r2SCAN+rVV10 gives hexagonal MoTe2(0001) on top of tetragonal MgH2(100) a work of separation of 0.225 J/m², a shortest distance across of 3.09 Å and an interface dipole of -0.357 eV.
r2SCAN+rVV10 predicts that Ba2GeSb4S10 in P42/mbc has a mean phonon frequency (Ba) of 75 cm-1, a mean phonon frequency (Ge) of 208 cm-1, a mean phonon frequency (Sb) of 113 cm-1 and a mean phonon frequency (S) of 218 cm-1.
DFT (r2SCAN) gives CaScAl2 in P4/mmm (remark: metallic, and in good metals electrons carry most of the heat) a bulk over shear modulus of 1.66, a longitudinal sound speed of 6.14 km/s, a transverse sound speed of 3.54 km/s, a mean sound speed of 3.94 km/s, a Debye temperature of 418 K and a minimum lattice thermal conductivity of 0.94 W/(m K).
DFT (r2SCAN) predicts that CaO in Pm-3m has an energy above hull of 477 meV/atom, a cohesive energy of 5.20 eV/atom and a density of 3.81 g/cm³. When CaO (Fm-3m) is measured, the cohesive energy is 258 kcal/mol (298 K) and the density is 3.25 g/cm³ (298 K).
HSE06 + SOC gives CB electrons in MoZn7 in Fm-3m a Seebeck coefficient at 300 K (doping 1e+18 per cm³) of 2 μV/K, a Seebeck coefficient at 300 K (doping 1e+19 per cm³) of 2 μV/K, a Seebeck coefficient at 300 K (doping 1e+20 per cm³) of 2 μV/K and a Seebeck coefficient at 300 K (doping 1e+21 per cm³) of 2 μV/K.
DFT (r2SCAN) predicts that K2BaNpF8 in I-4m2 has an energy above hull of 4 meV/atom, a cohesive energy of 5.05 eV/atom, a density of 4.77 g/cm³ and a formation energy with spin-orbit coupling of -3.786 eV/atom.
r2SCAN+rVV10 predicts that C12H12CoN8O2 in P21/c has a magnetic moment of 0.00 μB/atom.
PET-OMAD-S (machine-learned potential) predicts that YHfCu4 in P4/mmm has a lowest optical phonon at the zone centre (negative if imaginary) of 77.96 cm⁻¹.
DFT (r2SCAN) predicts that Ti3C2N in P-3m1 has a formation energy of -1.38 eV/atom.
r2SCAN + SOC predicts that VFe2Pt6 in Fmmm has a magnetic anisotropy constant of 2.15 MJ/m³, a magnetic anisotropy energy of 0.58 meV per magnetic atom, a magnetic anisotropy field of 9.9 T, a magnetic hardness parameter of 3.00, a bound on the energy product of 60 kJ/m³ and a spin magnetisation of 0.55 T.
DFT (r2SCAN) gives La5O4F7 in C2 an electron effective mass of 5.60 m_e.
DFT (r2SCAN) predicts that AgPdSbS3 in P212121 has a nearest neighbours (Pd–S) of 2.34 Å, a nearest neighbours (Sb–S) of 2.48 Å and a nearest neighbours (Ag–S) of 2.52 Å.
r2SCAN+U predicts that A-site-ordered perovskite YCu3Mn4O12 in Im-3 has a states at the Fermi level of 0.17 per eV per atom.
DFT (r2SCAN) predicts that VIrGe in F-43m has a mean on site force constant (V) of 211 N/m, a mean on site force constant (Ir) of 277 N/m and a mean on site force constant (Ge) of 184 N/m.
hybrid DFT (HSE06) gives interstitial Si in α-Si3N4 in P31c a transition level above valence band (0/-1) of 4.16 eV, a transition level below conduction band (0/-1) of 1.97 eV, a transition level above valence band (-1/-2) of 4.29 eV, a transition level below conduction band (-1/-2) of 1.84 eV, a transition level above valence band (-2/-4) of 6.06 eV and a transition level below conduction band (-2/-4) of 0.07 eV.
hybrid DFT (HSE06) predicts that TaVRu2 in P4/mmm (using the ZrVRu2 cell parameters) has a calculated band gap of 0.00 eV.
hybrid DFT (HSE06) gives LiCl in P63mc a calculated band gap of 7.35 eV. Experimentally, LiCl (NaCl structure, Fm-3m) has a band gap of 9.4 eV.
DFT (r2SCAN) gives LaHfSbO6 in P312 an energy above hull of 37 meV/atom, a cohesive energy of 6.27 eV/atom, a density of 6.84 g/cm³ and a formation energy with spin-orbit coupling of -2.945 eV/atom.
hybrid DFT (HSE06) predicts that Cu2SnBr6 in R-3 has a volume of 31.5 Å³/atom.
MS2 gives RuPtGaGe in F-43m a formation energy of -0.29 eV/atom.
DFT (PBE) predicts that baghdadite (Ca3ZrSi2O9) (remark: of the electrons alone, at long wavelengths) has a refractive index of 1.82 and a birefringence of 0.0312. In the lab, Ca3ZrSi2O9 (P21/c) shows a refractive index of 1.652 (baghdadite, at 589 nm, least principal value).
DFT (r2SCAN) predicts that Y6NiSe5 in C2/m has an interband ε2 (3 eV) of 5.0 and an interband ε2 (5 eV) of 7.0.
DFT (PBEsol) gives Rh6CoPt2 in C2/m a density of states within about 0.2 eV of the Fermi level of 1.390 states/eV per atom, a spin polarisation near the Fermi level of 6.03 %, a shear modulus (Hill average) of 148.9 GPa, a Young's modulus (Hill average) of 379.7 GPa, a largest spin moment on one atom of 1.813 μB and a Poisson's ratio (Hill average) of 0.275.
DFT (r2SCAN) gives scheelite-type ScVO4 in I41/a (at 300 K) a lattice thermal conductivity of 5.5 W/(m K), an isotopically pure lattice thermal conductivity of 5.5 W/(m K), a lattice thermal conductivity in 100 nm grains of 4.7 W/(m K), a lattice thermal diffusivity of 1.9 mm²/s, an isochoric heat capacity of 2.90 MJ/(m³ K) and a heat capacity weighted anharmonic linewidth percent of frequency of 2.5.